ordered Mg0.5Zn0.5Se (R3m), hole carriers | HSE06 + spin-orbit coupling | largest ratio of power factor to scattering time at room temperature: 8.0 ×10¹⁰ W/(m K² s) | largest ratio of power factor to scattering time at 600 K: 24 ×10¹⁰ W/(m K² s) | largest ratio of power factor to scattering time at 900 K: 46 ×10¹⁰ W/(m K² s)
AcCoIO6 (P312) | r2SCAN | shortest I–O bond length: 1.89 Å | shortest Co–O bond length: 2.08 Å | shortest Ac–O bond length: 2.53 Å
KP3I4 (P-1) | r2SCAN | volumetric mass density: 3.48 g/cm3 | formation energy ΔEcp relative to the most competing phases: 44 meV/atom | atomisation energy per atom: 2.44 eV/atom
LaPbSbO6 (P312), +1% biaxial strain in the (11-20) plane | PBEsol | lowest Γ-point phonon frequency excluding acoustic modes (imaginary reported as negative): 90.11 cm-1 | average ε∞: 4.515 | directionally averaged long-wavelength refractive index: 2.125